crystal & symmetry & theory & remark & result & experiment \\
\hline
Ti3Ir2Zn & P-3m1, No. 164 & r²SCAN & elastically unstable & density 10.8 g/cm³ & - \\
CaGd2O4 & Fd-3m, No. 227 & r²SCAN & - & density 6.03 g/cm³; formation energy with respect to competing phases 78 meV/atom; crystal binding energy relative to isolated atoms 6.57 eV per atom & - \\
SrCaSe2S2 & Pnc2, No. 30 & r²SCAN & - & density 3.974 g/cm³; mean NN distance 2.516 angstrom; lattice parameter a 7.624 angstrom; lattice parameter b 6.218 angstrom; cell parameter along the c axis 6.165 angstrom; mean nearest-neighbour (NN) separation for selenium 2.257 angstrom & - \\
Bi2CoTiO6 & Pm, No. 6 & r²SCAN+U & - & density 7.44 g/cm³ & - \\
GaO & Imm2, No. 44 & r²SCAN & - & density 4.65 g/cm³; formation energy with respect to competing phases 37 meV/atom; crystal binding energy relative to isolated atoms 4.57 eV per atom & - \\
Sr3Al8 & Immm, No. 71 & r²SCAN & - & density 2.90 g/cm³ & - \\
Au3HfTa3O11 & R-3c, No. 167 & r²SCAN & - & density 10.95 g/cm³; crystal binding energy relative to isolated atoms 6.34 eV per atom & - \\
a-Fe60Ni15P25 & - & r²SCAN & a learned potential made the glass & density 7.14 g/cm³ & - \\
KSc2NbO6 & R3 & HSE & - & density 4.114 g/cm³; mean NN distance 2.047 angstrom; lattice parameter a 5.481 angstrom; cell parameter along the c axis 14.79 angstrom; mean distance d_avg of the 3 nearest atoms from the K site 2.521 angstrom & - \\
Li2NiSnO4 & P4122, No. 91 & r²SCAN+U & - & density 5.42 g/cm³; formation energy with respect to competing phases 6 meV/atom & - \\
Bi3Cu2Sb3O14 & R-3m & r²SCAN & - & density 7.99 g/cm³; crystal binding energy relative to isolated atoms 4.15 eV per atom; density of states at the Fermi level 0.09 per eV per atom & - \\
ClF·HF & P21 & rev-vdW-DF2 & - & density 2.12 g/cm³; formation energy with respect to competing phases 38 meV/atom & - \\
Sc3S4 & Pm-3m, No. 221 & r²SCAN & - & density 3.18 g/cm³; formation energy with respect to competing phases 115 meV/atom; crystal binding energy relative to isolated atoms 5.50 eV per atom; density of states at the Fermi level 0.22 per eV per atom & - \\
Na2LiTaO4 & Cm, No. 8 & r²SCAN & - & density 5.430 g/cm³; mean NN distance 2.045 angstrom; lattice parameter a 10.53 angstrom; lattice parameter b 3.108 angstrom; cell parameter along the c axis 5.688 angstrom; conventional unit cell angle β 101.8 ° & - \\
MnTa7Nb8S8 & P4mm & vdW-DF3-opt2 & - & density 9.71 g/cm³; formation energy with respect to competing phases 67 meV/atom; density of states at the Fermi level 0.68 per eV per atom & - \\
FeRuCu2O8 & I-4, No. 82 & r²SCAN & - & density 4.910 g/cm³; mean NN distance 1.749 angstrom; lattice parameter a 4.524 angstrom; cell parameter along the c axis 13.62 angstrom; mean distance d_avg of the 8 nearest atoms from the Cu site 2.437 angstrom & - \\
BaSr2GaO & P4/mmm & r²SCAN+rVV10 & - & density 4.69 g/cm³ & - \\
Sc2Si2O7 & P21/c, No. 14 & r²SCAN & - & density 3.42 g/cm³; formation energy with respect to competing phases -27 meV/atom; crystal binding energy relative to isolated atoms 6.83 eV per atom & Sc2Si2O7 (thortveitite, C2/m): density 3.3 g/cm³ \\
YZr4N5 & Immm, No. 71 & r²SCAN & - & density 6.97 g/cm³; formation energy with respect to competing phases 29 meV/atom; crystal binding energy relative to isolated atoms 7.02 eV per atom; density of states at the Fermi level 0.29 per eV per atom & - \\
Ti5FeCo6 & Immm, No. 71 & r²SCAN & - & density 6.90 g/cm³; formation energy with respect to competing phases 14 meV/atom; crystal binding energy relative to isolated atoms 5.07 eV per atom; density of states at the Fermi level 0.49 per eV per atom & - \\
hexagonal close-packed Sr & - & r²SCAN & - & density 2.55 g/cm³; density of states at the Fermi level 1.043 per eV per atom & density 2.55 g/cm³ (hcp, 521 K, X-ray) \\
non-crystalline (In2O3)0.517(Ga2O3)0.178(ZnO)0.169(SnO2)0.136 & - & r²SCAN+rVV10 & a learned potential made the glass & density 6.510 g/cm³; Young's modulus 117.097 GPa; average number of nearest neighbors per cation 5.320; mean bond length 2.090 angstrom; formation energy per atom -1.817 eV per atom & - \\
FeRuAl2 & P4/mmm & GGA-PBEsol & - & density 6.986 g/cm³; mean NN distance 2.534 angstrom; lattice parameter a 4.127 angstrom; cell parameter along the c axis 2.943 angstrom; average distance from Al to its 8 nearest neighbors 2.534 angstrom & - \\
La2MgNiO6 & C2/m & r²SCAN+U+rVV10 & - & density 6.72 g/cm³; formation energy with respect to competing phases -18 meV/atom & - \\